Simulation summary

[r²SCAN] tetragonal VNiSb (#129): theoretical band gap with spin-orbit coupling = 0.00 eV
[r²SCAN] tetragonal MgCrIr₂ (#123): theoretical band gap with spin-orbit coupling = 0.00 eV
[HSE] Mg2IrBi (P4/mmm): theoretical band gap with spin-orbit coupling = 0.00 eV
[r²SCAN] K3DyOs2O9 (P-3m1) (remark: 4f levels left out): theoretical band gap with spin-orbit coupling = 0.00 eV
[r²SCAN] Co3Ni4Pt2 (C2/m): theoretical band gap with spin-orbit coupling = 0.00 eV
[HSE] tetragonal Sr₂PdPt₃Bi₄ (#115): theoretical band gap with spin-orbit coupling = 0.00 eV
[HSE] Ca2GaBiP (P21/m): theoretical band gap with spin-orbit coupling = 0.00 eV
[r2SCAN+rVV10] cubic Y₄SnBi₃ (#221): theoretical band gap with spin-orbit coupling = 0.00 eV